Computed values

Within r2SCAN shifted to the HSE06 gap, monoclinic In<sub>5</sub>CsS<sub>8</sub> (C2/m, no. 12) is found to have a theoretical absorption threshold measured from the band-gap energy of 0.35 eV, an E<sub>onset</sub> (direct absorption, α = 10/μm) of 2.94 eV, a coefficient of direct absorption for 589 nm light of 0.00 per μm and an ideal solar cell efficiency for a 0.5 μm thick absorber with direct absorption only of 8.5 %. Within r2SCAN+U+rVV10 shifted to the HSE06 gap, trigonal Ti<sub>3</sub>SBr<sub>6</sub>Cl (P3m1, no. 156) is found to have a theoretical absorption threshold measured from the band-gap energy of 0.07 eV, an E<sub>onset</sub> (direct absorption, α = 10/μm) of 3.56 eV, a coefficient of direct absorption for 589 nm light of 0.00 per μm and an ideal solar cell efficiency for a 0.5 μm thick absorber with direct absorption only of 13.9 %. orthorhombic UAuTlS<sub>3</sub> (Cmcm, no. 63) was studied in r2SCAN+rVV10 shifted to the HSE06 gap, where its theoretical absorption threshold measured from the band-gap energy equals 0.08 eV, its E<sub>onset</sub> (direct absorption, α = 10/μm) equals 2.67 eV, its coefficient of direct absorption for 589 nm light equals 1.1 per μm and its ideal solar cell efficiency for a 0.5 μm thick absorber with direct absorption only equals 26.4 %. orthorhombic ScCuSrTeSe<sub>2</sub> (Cmcm, no. 63) was studied in r2SCAN+rVV10 shifted to the HSE06 gap, where its theoretical absorption threshold measured from the band-gap energy equals 0.94 eV, its E<sub>onset</sub> (direct absorption, α = 10/μm) equals 2.39 eV, its coefficient of direct absorption for 589 nm light equals 1.3 per μm and its ideal solar cell efficiency for a 0.5 μm thick absorber with direct absorption only equals 19.6 %. Within r2SCAN+rVV10 shifted to the HSE06 gap, C10H12Br10S8 (P-1) is found to have a theoretical absorption threshold measured from the band-gap energy of 0.28 eV, an E<sub>onset</sub> (direct absorption, α = 10/μm) of 2.74 eV, a coefficient of direct absorption for 589 nm light of 0.00 per μm and an ideal solar cell efficiency for a 0.5 μm thick absorber with direct absorption only of 15.2 %. monoclinic KV<sub>2</sub>P<sub>3</sub>O<sub>12</sub> (Cc, no. 9) was studied in r2SCAN+U shifted to the HSE06 gap, where its theoretical absorption threshold measured from the band-gap energy equals 0.06 eV, its E<sub>onset</sub> (direct absorption, α = 10/μm) equals 2.87 eV, its coefficient of direct absorption for 589 nm light equals 0.00 per μm and its ideal solar cell efficiency for a 0.5 μm thick absorber with direct absorption only equals 7.1 %. monoclinic V<sub>3</sub>SI<sub>3</sub>Br<sub>4</sub> (Cm, no. 8) was studied in r2SCAN+U+rVV10 shifted to the HSE06 gap, where its theoretical absorption threshold measured from the band-gap energy equals 0.07 eV, its E<sub>onset</sub> (direct absorption, α = 10/μm) equals 1.61 eV, its coefficient of direct absorption for 589 nm light equals 11 per μm and its ideal solar cell efficiency for a 0.5 μm thick absorber with direct absorption only equals 30.1 %. Within r2SCAN shifted to the HSE06 gap, Sr2PtO3 (Immm) is found to have a theoretical absorption threshold measured from the band-gap energy of 1.15 eV, an E<sub>onset</sub> (direct absorption, α = 10/μm) of 3.94 eV, a coefficient of direct absorption for 589 nm light of 0.00 per μm and an ideal solar cell efficiency for a 0.5 μm thick absorber with direct absorption only of 2.0 %. Within r2SCAN+rVV10 shifted to the HSE06 gap, monoclinic Rh<sub>2</sub>Ba<sub>6</sub>PBr<sub>3</sub> (C2/m, no. 12) is found to have a theoretical absorption threshold measured from the band-gap energy of 0.28 eV, an E<sub>onset</sub> (direct absorption, α = 10/μm) of 1.78 eV, a coefficient of direct absorption for 589 nm light of 29 per μm and an ideal solar cell efficiency for a 0.5 μm thick absorber with direct absorption only of 25.3 %. Within r2SCAN shifted to the HSE06 gap with spin–orbit coupling, Rb2BiScTe4 (P2/m) is found to have a theoretical absorption threshold measured from the band-gap energy of 0.03 eV, an E<sub>onset</sub> (direct absorption, α = 10/μm) of 1.81 eV, a coefficient of direct absorption for 589 nm light of 28 per μm and an ideal solar cell efficiency for a 0.5 μm thick absorber with direct absorption only of 31.3 %. monoclinic SnSmCsS<sub>3</sub> (P2<sub>1</sub>/m, no. 11) was studied in r2SCAN+rVV10 shifted to the HSE06 gap (remark: 4f levels left out), where its theoretical absorption threshold measured from the band-gap energy equals 0.09 eV, its E<sub>onset</sub> (direct absorption, α = 10/μm) equals 2.67 eV, its coefficient of direct absorption for 589 nm light equals 5.3 per μm and its ideal solar cell efficiency for a 0.5 μm thick absorber with direct absorption only equals 23.9 %. monoclinic ZrIn<sub>2</sub>Hg<sub>2</sub>Cl<sub>6</sub> (C2/m, no. 12) was studied in r2SCAN+rVV10 shifted to the HSE06 gap, where its theoretical absorption threshold measured from the band-gap energy equals 0.29 eV, its E<sub>onset</sub> (direct absorption, α = 10/μm) equals 2.16 eV and its ideal solar cell efficiency for a 0.5 μm thick absorber with direct absorption only equals 25.1 %.